First-principles data

At the r2SCAN level, Ti<sub>2</sub>AgB<sub>2</sub> in Cmmm shows a ΔE<sub>f</sub> of -0.61 eV per atom.
According to rSCAN, Ti4NiGaN2 in P-6m2 has a calculated E<sub>gap</sub> of 0.00 eV.
According to HSE06, CsCuZnTe<sub>2</sub> in Cmme has a calculated E<sub>gap</sub> of 2.43 eV.
At the r2SCAN level, BaGd<sub>2</sub>PdO<sub>5</sub> in P4/mbm shows a max. atomic-sphere spin moment m<sub>s</sub> of 6.84 μ_B, a mean spin splitting ⟨ΔE<sub>s</sub>⟩ of the filled bands (topmost 1 eV) of 0.017 eV, an average spin splitting within 1 eV above the conduction band minimum of 0.020 eV and an energy change from the most favourable altermagnetic order to the most favourable competing order of 0.0 meV per magnetic atom.
At the r2SCAN+SOC level, electrons in CaPtGe<sub>2</sub> in Immm (remark: The undoped crystal's own electrons and holes change the coefficient by 10 μV/K or more up to 10²⁰ per cm³ at 300 K, up to 10²¹ at 600 K and up to 10²¹ at 900 K, and the second set's often at heavier doping and lower temperature too. Those values hang on the overlap, and on giving electrons and holes the same relaxation time. HSE06 gives these bands no gap) shows a maximum S²σ/τ at 300 K of 1.2 ×10¹⁰ W/(m K² s), a maximum S²σ/τ at 600 K of 3.0 ×10¹⁰ W/(m K² s) and a maximum S²σ/τ at 900 K of 4.8 ×10¹⁰ W/(m K² s).
According to r2SCAN, Mg<sub>3</sub>In<sub>2</sub>Sn<sub>3</sub> in Immm has a compression modulus of 48 GPa.
At the HSE06 level, LaMg<sub>2</sub>VN<sub>4</sub> in Pmn2<sub>1</sub> shows a high-frequency dielectric constant of 5.57, a RI of 2.36, a refractive index anisotropy (Δn) of 0.166, a reflectivity below the band gap of 0.164 and an electronic polarisability of 16.2 Å³ per formula unit.
At the r2SCAN+U level, KFeTc<sub>2</sub>O<sub>8</sub> in C2/m shows a ΔE<sub>f</sub> of -1.72 eV per atom.